formula  symmetry  theory  unit cell volume (8 atoms) [Å³]  volume per atom [Å³]
tetragonal ordered Mg$_{0.5}$Zn$_{0.5}$BeS$_{2}$  P$\bar{4}$2m, no. 111  PBEsol+U  137.0  17.13